Simulation summary

r²SCAN shifted to the HSE06 gap + spin-orbit coupling gives Bi5Cl12Ga3 [R-3c, No. 167] a refractive index at long wavelengths of 2.26, an electronic permittivity of 5.10, a refractive index at 589 nm of 2.55, a birefringence at long wavelengths of 0.172, a birefringence at 589 nm of 0.269 and an onset of direct absorption at 1 per μm of 2.03 eV.